[r²SCAN] Ho2In [P63/mmc], Ho_In–In_Ho double antisite, charge: 0: close anti-site pair energy = 1.79 eV
[SevenNet-0 (machine-learned potential)] TiPtAu [I4mm]: bulk modulus B_0 = 157 GPa
[r²SCAN] titanium aluminide contact to boron arsenide (110): interfacial energy = 0.74 J/m²
[r2SCAN+rVV10] F-43m SiC(100) on Fm-3m KF(100): closest atomic contact across the interface = 3.80 Å
[r2SCAN+U] Bi2NiTiO6 [R3], (11-20) surface, ending in 2 O over O, from the bulk band edges: surface electron affinity (EA) = 3.74 eV
[r²SCAN] Ga2SiSe [I-42d]: minimum optical phonon frequency ω_min at the Γ point (imaginary modes negative) = 74.21 cm⁻¹, average electronic part of the relative permittivity = 11.05, orientationally averaged refractive index in the long-wavelength limit = 3.324
[r2SCAN+rVV10] B2 PuTe: reflectance (λ = 450 nm) = 32 %, reflectance (λ = 550 nm) = 31 %, reflectance (λ = 633 nm) = 29 %, reflectance (λ = 650 nm) = 28 %
[r2SCAN+rVV10 with HSE06 band edges] HfSnS3 [Pnma], V on Hf's site: zero-phonon line energy E_ZPL for capture of an electron by the defect with charge 0 = 1.16 eV, relaxation energy E_rel (electron capture, initial charge 0) = 0.29 eV, average phonon energy for electron capture in charge state 0 = 33 meV, lower limit on the Huang–Rhys factor for electron capture by a center of charge 0 = 8.7, classical energy barrier to non-radiative electron capture by the defect in charge state 0 = 0.67 eV, vertical emission energy for radiative electron capture by the 0 state = 0.87 eV
[r²SCAN] Hf2NiAs2 [P63/mmc]: average volume of hafnium atoms by Bader partitioning = 14.0 Å^3, average volume of nickel atoms by Bader partitioning = 13.1 Å^3, average volume of arsenic atoms by Bader partitioning = 22.0 Å^3
[r2SCAN+U] PbMgNiF6 [P-31c]: lead electric field gradient (V_zz) = -6.87 ×10²¹ V/m², asymmetry parameter of the electric field gradient at Pb = 0.00, magnesium electric field gradient (V_zz) = 0.28 ×10²¹ V/m², asymmetry parameter of the electric field gradient at Mg = 0.00, magnitude of the Mg quadrupole coupling constant = 1.35 MHz, Mg NQR frequency ν_NQR (highest line) = 0.405 MHz
[GGA-PBEsol] MgZnCdSnSe4 [I-4]: total (electronic + ionic) dielectric constant = 12.3
[r²SCAN] Sc2NS(10-14) surface [R-3m]: surface formation energy = 0.89 J/m²
[r²SCAN] Cu3ZnTe4 [P-43m]: volume = 24.0 Å^3/atom
[r2SCAN+rVV10] Cc Ga2Se3(010) on P31c Si3N4(10-10): work of separation per unit area = 1.58 J/m², closest atomic contact across the interface = 1.90 Å, interface dipole potential = 1.02 eV
[r²SCAN] La2ScIn [I4/mmm]: volume = 29.5 Å^3/atom
[r²SCAN] YSc2Mg2 [Cmcm]: resistivity × MFP, worst axis = 43.3 ×10⁻¹⁶ Ω m², spin polarisation of the current = 0.0 %
[r²SCAN] Gd11Y5O24 [C2], neutral Y vacancy, site 2b at 0 0.93 0.5, Y-rich: formation energy before geometry optimization = 15.54 eV, total moment difference (final − initial) = -1 μ_B
[r2SCAN+rVV10] Ca3Mg2Cu2Sb4 [P-3m1]: shear modulus = 35.8 GPa, elastic modulus (E) = 87.5 GPa, Poisson's ratio σ = 0.22, density = 4.71 g cm⁻³, hydrostatic bulk modulus = 50.9 GPa, elastic anisotropy (universal index) = 0.20
[PET-MAD-S 1.6 (machine-learned potential)] Sn2GeSi2 [R-3m] (remark: without LO-TO splitting): highest phonon wavenumber at q = 0 (without LO–TO splitting) = 414 cm⁻¹
[r²SCAN] CaPdSeO6 [P312]: optical permittivity ε_opt = 4.93, ionic dielectric constant = 5.46, refractive index n = 2.22, Δn = 0.584, normal-incidence reflectance below the band gap = 0.144, electronic polarizability = 14.7 Å³ per formula unit
[r²SCAN] Pb2SeTe [Fd-3m]: energy relative to the ordered Imma structure = -13.76 meV atom⁻¹
[r²SCAN] ZrCoAs [Pnma]: shear modulus = 95.1 GPa, elastic modulus (E) = 240 GPa, Poisson's ratio σ = 0.26, density = 8.27 g cm⁻³, hydrostatic bulk modulus = 168 GPa, elastic anisotropy (universal index) = 0.15
[r²SCAN] Fe2AlGe [P4/mmm]: perceptual lightness L* = 73, color coordinate a* = 5, CIE 1976 b* coordinate = 0.00, chroma C* = 5
[r²SCAN] Y2Pd3Pt3 [Pmmm]: interband contribution to ε_2 at 0.5 eV = 14, interband contribution to ε_2 at 0.75 eV = 9.6, interband contribution to ε_2 at 1 eV = 7.3, interband contribution to ε_2 at 1.25 eV = 9.7, interband contribution to ε_2 at 1.5 eV = 15, interband contribution to ε_2 at 2 eV = 21
[r²SCAN] Ca2Pd2Cu [Immm] (remark: metallic, and in good metals electrons carry most of the heat): Wiedemann–Franz estimate of κ_e at room temperature = 93 W/(m K), ratio of bulk modulus to shear modulus = 2.49, longitudinal speed of sound = 4.41 km s⁻¹, shear-wave speed c_s = 2.26 km s⁻¹, average sound velocity = 2.53 km s⁻¹, Debye characteristic temperature = 275 K, κ_min = 0.66 W/(m K)
[r²SCAN] Zr2Ni3As3 [Pnma]: 4d-projected local density of states at the Fermi level per eV per zirconium atom = 0.64, 3d-projected local density of states at the Fermi level per eV per nickel atom = 0.64, 4s-projected local density of states at the Fermi level per eV per arsenic atom = 0.017, 4p-projected local density of states at the Fermi level per eV per arsenic atom = 0.23
[r2SCAN+rVV10] Sn3Se5 [P-6m2]: volume = 25.9 Å^3/atom
[r²SCAN] Fe4Co [Fmmm]: interband contribution to ε_2 at 0.5 eV = 31, interband contribution to ε_2 at 0.75 eV = 25, interband contribution to ε_2 at 1 eV = 28, interband contribution to ε_2 at 1.25 eV = 23, interband contribution to ε_2 at 1.5 eV = 21, interband contribution to ε_2 at 2 eV = 18
[r2SCAN+rVV10] Ba4PdCuZn2 [P-6m2]: volume = 36.5 Å^3/atom
[r2SCAN with the coupling to phonons] B20 PdGa: r2SCAN Sommerfeld coefficient = 1.53 mJ/(mol K²)
[HSE06+SOC] BaIr2B2 [I4/mmm], electrons: absolute Seebeck coefficient S(T = 300 K) at doping level N = 1e+18 cm⁻³ = 3 μV K⁻¹, absolute Seebeck coefficient S(T = 300 K) at doping level N = 1e+19 cm⁻³ = 3 μV K⁻¹, absolute Seebeck coefficient S(T = 300 K) at doping level N = 1e+20 cm⁻³ = 3 μV K⁻¹, absolute Seebeck coefficient S(T = 300 K) at doping level N = 1e+21 cm⁻³ = 9 μV K⁻¹
[r²SCAN] Ca2NpO4 [Pbam]: m_h* along a = 10 m_e, hole eff. mass (c direction) = 24 m_e